Compound & Symmetry & System & Theory & Remark & Result \\
\hline
VMn$_{3}$Se$_{6}$ & R$\bar{3}$, #148 & +1.6% biaxial strain in the (0001) plane & r²SCAN & - & volume 21.3 Å3/atom \\
CsY(SeO$_{4}$)$_{2}$ & P$\bar{3}$, #147 & - & r²SCAN & - & Cs 5p electron count per atom (filled states) 6.0; mean energy of the filled cesium 5p states measured from the valence band edge -5.12 eV; Y 4d electron count per atom (filled states) 1.1; mean energy of the filled yttrium 4d states measured from the valence band edge -3.02 eV; Se 4p electron count per atom (filled states) 1.4; mean energy of the filled selenium 4p states measured from the valence band edge -5.00 eV \\
glassy Hf$_{0.47}$Zr$_{0.3}$Al$_{0.23}$O$_{1.126}$N$_{0.506}$ & - & - & r2SCAN+rVV10 & a learned potential made the glass & density 7.294 g/cm³; Young's modulus (Y) 164.171 GPa; mean coordination of the cations 5.741; bond length (mean) 2.091 angstrom; energy of formation from the elements -2.933 eV per atom \\
KLiNp$_{2}$Se$_{4}$ & Cmcm, #63 & - & r2SCAN+rVV10 & - & average QTAIM atomic volume of K 21.9 Å³; average QTAIM atomic volume of Li 3.5 Å³; average QTAIM atomic volume of Np 22.3 Å³; average QTAIM atomic volume of Se 37.8 Å³ \\
Zn$_{2}$TeSe & P$\bar{4}$m2, #115 & (112) facet, Zn$_{2}$TeSe termination above Zn$_{2}$TeSe, from the bulk band edges & r2SCAN+rVV10 & - & E$_{vac}$ − E$_{VBM}$ 5.52 eV \\
Hf2MoCo3 & P63/mmc & - & r²SCAN & - & maximum sphere-projected spin moment 1.47 μB; energy change from the most favourable altermagnetic order to the most favourable competing order -31 meV per magnetic atom \\
VMnCoGa & P$\bar{4}$3m, #215 & - & r²SCAN & - & density 7.92 g/cm³; energy relative to competing phases 53 meV atom⁻¹; E$_{coh}$ 4.13 eV per atom; density of states at the Fermi level 0.52 per eV per atom \\
AlZr$_{2}$S$_{4}$ & Fd$\bar{3}$m, #227 & - & r²SCAN & - & transparency bandwidth above the lowest plasmon energy 0.00 eV; width of the photon-energy range with indefinite permittivity 0.00 eV; C* value in CIELAB colour space 5; L* 41; CIELAB red–green component 4; b* -3 \\
Ba3Cu2Sb4 & C2/m & - & r2SCAN+rVV10 & - & Fermi-level density of states 0.43 per eV per atom \\
Ba2Cu3NiP8 & P-4m2 & - & LDA & doubtful: it includes the strain energy of another functional's geometry & mixing enthalpy with respect to I4/mmm BaNi$_{2}$P$_{4}$ and I4/mmm BaCu$_{2}$P$_{4}$ -15.59 meV atom⁻¹ \\
Cs$_{3}$NaTl$_{2}$F$_{9}$ & P$\bar{3}$m1, #164 & - & r²SCAN & - & density of states at the Fermi level with spin-orbit coupling 0.11 per eV per atom \\
Sr$_{5}$MgZn$_{2}$ & I4/mcm, #140 & - & r²SCAN & - & d ln μ/d ln V of the magnetic moment μ -2.23; bulk modulus under hydrostatic loading 18.7 GPa \\
Sc$_{4}$AuC$_{2}$Sb & P$\bar{6}$m2, #187 & - & r²SCAN & - & total spin moment (SOC included) 0.73 μB per formula unit \\
Co5Ni4 & I4/mmm & - & r²SCAN & - & average QTAIM atomic volume of Co 10.5 Å³; average QTAIM atomic volume of Ni 10.8 Å³ \\
LiInHfCl$_{6}$ & P$\bar{3}$1c, #163 & - & r2SCAN+rVV10 & - & volume 27.4 Å3/atom \\
Ca2Rh3P & R-3m & - & r2SCAN+D3(BJ) & - & electronic DOS in a window of about ±0.2 eV centered on the Fermi energy 0.461 states/eV per atom \\
ilmenite NaBiO3 & R-3 & - & HSE06 & - & calculated smallest direct band-gap energy E$_{g}$,dir 2.73 eV \\
ZnAlAsSe & R3m & at 600 K & r²SCAN & - & cubic force at classical thermal amplitudes (% of harmonic) 25; Γ$_{4ph}$ as a percentage of Γ$_{total}$ for heat-carrying phonons 20; tunnelling contribution as a percentage of thermal conductivity 1 \\
Ta$_{2}$MoOs & Fm$\bar{3}$m, #225 & +3% biaxial strain in the (111) plane & PBEsol & - & electronic DOS in a window of about ±0.2 eV centered on the Fermi energy 0.268 states/eV per atom; average Fermi velocity 4.567 10⁵ m/s; energy difference ΔE with respect to the unstrained lattice 39.13 meV atom⁻¹; mean in-plane stress (negative in compression) 12.93 GPa \\
Sc$_{6}$ZnAl$_{5}$ & Cmmm, #65 & - & r²SCAN & - & enthalpy of formation -0.47 eV per atom \\
Li$_{2}$SiAs$_{2}$ & Ibam, #72 & - & r²SCAN & - & DOS effective mass m$_{d}$* of the conduction band 0.40 mₑ; conduction-band effective DOS at 300 K 6.3e+18 cm⁻³; energy separation between the two lowest conduction bands 2.14 eV; effective mass of a hole (m*$_{h}$) 0.95 mₑ; density-of-states mass m$_{d}$* for holes 1.4 mₑ; valence band effective density of states N$_{v}$ at 300 K 4.1e+19 cm⁻³ \\
amorphous B0.9Sc0.1O1.5 on GaN & - & - & dielectric-dependent PBE0 & a learned potential made the glass & calculated dielectric film band gap (E$_{g}$) 9.900 eV \\
LaTiTeO6 & P-31c & - & r²SCAN & - & magnetization M 0.00 μ_B/atom \\
3R-tungsten disulfide & - & - & rVV10 & - & min. optical phonon freq. at Γ (imag. as negative) 280.4 cm^-1 \\